We ran DD-RSH-CAM on Y on V's site in scheelite-type YVO4 (I41/a) and found that its ε(2+/-) − Ev is 2.10 eV, its Ec − ε(2+/-) is 3.61 eV, its ε(-/2-) − Ev is 2.61 eV and its Ec − ε(-/2-) is 3.10 eV.